According to DFT-r2SCAN, La(SeO3)2 (P21/c, monoclinic) has a magnetic moment of 0.0 μB/atom.
According to DFT-HSE06, AlB3N4 (P-43m, cubic) has a magnetic moment of 0.0 μB/atom.
At the DFT-r2SCAN level, Fr2RbZnF6 (Fm-3m, cubic) shows a magnetic moment of 0.1 μB/atom.
At the r²SCANh level, NaGaTeO5 (C2/c) shows a magnetic moment of 0.0 μB/atom.